First-principles data

crystal	space group	method	result
Ra₃CaPb₂O₆	P3̄m1	r2SCAN shifted to the HSE06 gap	refractive index in the long-wavelength limit 2.12; high-frequency dielectric constant 4.48; index of refraction n for 589 nm light 2.21; birefringence Δn at long wavelengths 0.012; birefringence Δn at 589 nm 0.008; Abbe coefficient 15
NaNbO₂F₂	P2₁/c	r2SCAN shifted to the HSE06 gap	refractive index in the long-wavelength limit 1.81; high-frequency dielectric constant 3.29; index of refraction n for 589 nm light 1.85; birefringence Δn at long wavelengths 0.183; birefringence Δn at 589 nm 0.205; Abbe coefficient 28
Cr₃Sb(PO₄)₆	P1	r2SCAN+U shifted to the HSE06 gap	refractive index in the long-wavelength limit 2.57; high-frequency dielectric constant 6.58; index of refraction n for 589 nm light 1.74; birefringence Δn at long wavelengths 0.352; birefringence Δn at 589 nm 0.809; photon energy hν at the 1 per micron onset of direct absorption 1.16 eV
Rb₃CuS₂	R3̄c	r2SCAN+rVV10 shifted to the HSE06 gap	refractive index in the long-wavelength limit 1.84; high-frequency dielectric constant 3.38; index of refraction n for 589 nm light 1.91; birefringence Δn at long wavelengths 0.144; birefringence Δn at 589 nm 0.170; Abbe coefficient 16
YAgP₂Se₆	P3̄1c	r2SCAN+rVV10 shifted to the HSE06 gap	refractive index in the long-wavelength limit 2.65; high-frequency dielectric constant 7.02; index of refraction n for 589 nm light 2.90; birefringence Δn at long wavelengths 0.279; birefringence Δn at 589 nm 0.359; photon energy hν at the 1 per micron onset of direct absorption 2.59 eV
AgSeO₃	C2/m	r2SCAN+rVV10 shifted to the HSE06 gap	refractive index in the long-wavelength limit 2.42; high-frequency dielectric constant 5.84; birefringence Δn at long wavelengths 0.262; birefringence Δn at 589 nm 0.978; photon energy hν at the 1 per micron onset of direct absorption 1.61 eV
C₂₂H₁₄Br₂N₂	Pnc2	r2SCAN+rVV10 shifted to the HSE06 gap	refractive index in the long-wavelength limit 1.85; high-frequency dielectric constant 3.43; index of refraction n for 589 nm light 1.91; birefringence Δn at long wavelengths 0.203; birefringence Δn at 589 nm 0.232; Abbe coefficient 19
stannite-type Cu₂FeGeS₄	-	r2SCAN shifted to the HSE06 gap	refractive index in the long-wavelength limit 2.78; high-frequency dielectric constant 7.70; index of refraction n for 589 nm light 3.18; birefringence Δn at long wavelengths 0.067; birefringence Δn at 589 nm 0.110; photon energy hν at the 1 per micron onset of direct absorption 2.33 eV
C28H26N4O6	P-1	r2SCAN+rVV10 shifted to the HSE06 gap	refractive index in the long-wavelength limit 1.82; high-frequency dielectric constant 3.30; index of refraction n for 589 nm light 1.90; birefringence Δn at long wavelengths 0.645; birefringence Δn at 589 nm 0.789; photon energy hν at the 1 per micron onset of direct absorption 3.74 eV
ScCmSe₃	Cmcm	r2SCAN shifted to the HSE06 gap	refractive index in the long-wavelength limit 2.96; high-frequency dielectric constant 8.77; index of refraction n for 589 nm light 3.42; birefringence Δn at long wavelengths 0.094; birefringence Δn at 589 nm 0.035; photon energy hν at the 1 per micron onset of direct absorption 1.80 eV
TlAcUO₆	P3̄1c	r2SCAN shifted to the HSE06 gap	refractive index in the long-wavelength limit 2.05; high-frequency dielectric constant 4.20; index of refraction n for 589 nm light 2.11; birefringence Δn at long wavelengths 0.083; birefringence Δn at 589 nm 0.093; Abbe coefficient 23
SrCeAs2	P63/mmc	r2SCAN+rVV10 shifted to the HSE06 gap	refractive index in the long-wavelength limit 3.54; high-frequency dielectric constant 12.6; index of refraction n for 589 nm light 4.03; birefringence Δn at long wavelengths 0.157; birefringence Δn at 589 nm 0.723; photon energy hν at the 1 per micron onset of direct absorption 1.40 eV